Simulation summary

| crystal | symmetry | functional | remark | ratio of bulk to shear moduli (K/G) | longitudinal sound velocity v_L [km s⁻¹] | transverse elastic wave velocity v_t [km s⁻¹] | mean sound velocity v_m [km s⁻¹] | T_Debye [K] | lower limit of lattice thermal conductivity [W/(m·K)] |
|---|---|---|---|---|---|---|---|---|---|
| Sr-Ca-Ag compound SrCa2Ag6 | P6/mmm, no. 191 | r2SCAN | metallic, and in good metals electrons carry most of the heat | 2.61 | 3.35 | 1.68 | 1.89 | 194 | 0.44 |
| CaAsS3 | P21/c, no. 14 | r2SCAN | - | 2.01 | 4.31 | 2.36 | 2.63 | 273 | 0.61 |
| ScCl3·6H2O | P21/c, no. 14 | r2SCAN+rVV10 | - | 2.31 | 4.10 | 2.15 | 2.40 | 322 | 0.95 |
| Ta-Pd-Ag compound TaPd5Ag2 | I4/mmm, no. 139 | r2SCAN | metallic, and in good metals electrons carry most of the heat | 2.79 | 4.46 | 2.19 | 2.46 | 293 | 0.79 |
| Sc6C2OS3 | C2/m, no. 12 | r2SCAN | metallic, and in good metals electrons carry most of the heat | 1.39 | 8.31 | 5.03 | 5.56 | 674 | 1.7 |
| La-Ir-In compound La4IrIn | F-43m, no. 216 | r2SCAN | metallic, and in good metals electrons carry most of the heat | 2.99 | 3.13 | 1.51 | 1.69 | 161 | 0.35 |
| Ba2MoF7 (barium molybdenum fluoride) | P1, no. 1 | r2SCAN+U | - | 2.57 | 4.05 | 2.05 | 2.30 | 270 | 0.71 |
| V-Fe-Ru compound V4FeRu3 | Pmmm, no. 47 | r2SCAN | metallic, and in good metals electrons carry most of the heat | 2.58 | 6.22 | 3.14 | 3.52 | 444 | 1.2 |
| SrV2(P2O7)2 | P-1, no. 2 | r2SCAN+U | - | 1.83 | 6.04 | 3.40 | 3.78 | 487 | 1.3 |
| La-Ag-Al compound La2Ag2Al | C2/m, no. 12 | r2SCAN | metallic, and in good metals electrons carry most of the heat | 4.15 | 3.29 | 1.40 | 1.59 | 159 | 0.38 |
| Mg-Ni-Sn compound Mg2Ni3Sn | P63/mmc, no. 194 | r2SCAN | metallic, and in good metals electrons carry most of the heat | 2.22 | 5.43 | 2.88 | 3.22 | 390 | 1.0 |
| V-Ir-Pt compound V2Ir9Pt | P4/mmm, no. 123 | r2SCAN | metallic, and in good metals electrons carry most of the heat | 1.67 | 5.58 | 3.22 | 3.57 | 441 | 1.1 |
| Co4Si (cobalt silicide) | I4/m, no. 87 | r2SCAN | metallic, and in good metals electrons carry most of the heat | 3.09 | 5.64 | 2.68 | 3.01 | 406 | 1.3 |
| Sr2PdAuIn4 | Amm2 | r2SCAN | metallic, and in good metals electrons carry most of the heat | 2.00 | 3.34 | 1.83 | 2.04 | 207 | 0.45 |
| Rh4Pt2Sn2B (rhodium platinum tin boride) | I4/mmm, no. 139 | r2SCAN | metallic, and in good metals electrons carry most of the heat | 3.11 | 4.85 | 2.30 | 2.59 | 314 | 0.88 |
| MgAu2 | I4/mmm | r2SCAN | metallic, and in good metals electrons carry most of the heat | 4.87 | 3.23 | 1.29 | 1.47 | 168 | 0.48 |